Simulation summary

crystal  space group  method  Sommerfeld coefficient [mJ/(mol K²)]
LaRh2Si2N  I4/mmm  PBEsol+DMFT  4.950
Ni$_{3}$Ag$_{2}$Cu$_{2}$  C2/m  PBEsol+DMFT  23.121